Computed values

| crystal | symmetry | method | result |
|---|---|---|---|
| trigonal NiCu$_{3}$In$_{2}$ | P$\bar{3}$m1 | DFT (PBEsol) | cell volume V (Z = 1) 84.83 Å³ |
| CoNiCu | P3m1 | DFT (PBEsol) | unit-cell volume (Z = 1) 32.03 Å³ |